In in place of Ge or Si at the interface of SiO2 on Si0.75Ge0.25(001) (1.66×10¹⁴ per cm²) was studied in HSE (remark: energies inside the insulator are largely the cost of charging the slab; an idealized interface; this method failed its lab check), where its substitutional impurity energy on the silicon site in the bulk region of Si0.75Ge0.25, referenced to the principal interface site equals 0.12 eV, its energy of the impurity replacing Si in the third atomic layer of Si0.75Ge0.25 with respect to the main interface site equals -0.02 eV and its energy of the impurity replacing Ge in the third atomic layer of Si0.75Ge0.25 with respect to the main interface site equals 0.00 eV.
Within r²SCAN, B substituting for Ge or Si at the Si0.5Ge0.5/Si(110) heterointerface (1.19×10¹⁴ per cm²) (remark: the alloy is an ordered stand-in) is found to have a solute energy relative to the main interface site (substituted for Ge, second atomic layer on the Si0.5Ge0.5 side) of 0.01 eV, a substitutional impurity energy on the germanium site in the bulk region of Si0.5Ge0.5, referenced to the principal interface site of -0.08 eV and a substitutional impurity energy on the silicon site in the bulk region of Si0.5Ge0.5, referenced to the principal interface site of -0.06 eV.
Within r²SCAN, C substituting for N at the Pd(001)/GaN(0001) interface (1.42×10¹⁴ per cm²) (remark: a lone dopant may differ; an idealized interface; this method failed its lab check on Si and Ge) is found to have a substitutional impurity energy on the nitrogen site in the bulk region of GaN, referenced to the principal interface site of 1.07 eV, an energy at the N site in the sixth atomic layer of GaN relative to the main interface site of 0.94 eV, an impurity energy on the N sublattice in the fourth atomic plane of GaN, referenced to the principal interfacial site of 0.71 eV and a solute energy relative to the main interface site (substituted for N, second atomic layer on the GaN side) of 0.00 eV.
O substituting for As at the Al(001)/GaAs(001) interface, As-terminated (1.56×10¹⁴ per cm²) was studied in r²SCAN (remark: a nearly equal site gives another shift; an idealized interface; this method failed its lab check on Si and Ge), where its substitutional impurity energy on the arsenic site in the bulk region of GaAs, referenced to the principal interface site equals 1.26 eV, its relative energy ΔE (substituting for As in GaAs atomic layer 7, main interface site = 0) equals 1.21 eV, its energy of the impurity replacing As in the third atomic layer of GaAs with respect to the main interface site equals 0.91 eV and its energy difference ΔE for As-site substitution in the first GaAs atomic layer, measured from the main interface site equals 0.00 eV.
a substitutional Ge impurity (Al or Ga site) at the Al0.5Ga0.5As/GaAs(001) interface (1.56×10¹⁴ per cm²) was studied in r²SCAN, where its substitutional impurity energy on the aluminum site in the bulk region of Al0.5Ga0.5As, referenced to the principal interface site equals 0.08 eV and its substitutional impurity energy on the gallium site in the bulk region of Al0.5Ga0.5As, referenced to the principal interface site equals -0.02 eV.
Within r²SCAN, Y3Si5(0001)/Si(111) contact with S dopant atoms on interfacial Si sites (1.3×10¹⁴ per cm²) (remark: a lone dopant may differ; an idealized interface; this method failed its lab check) is found to have a substitutional impurity energy on the silicon site in the bulk region of Y3Si5, referenced to the principal interface site of -0.06 eV.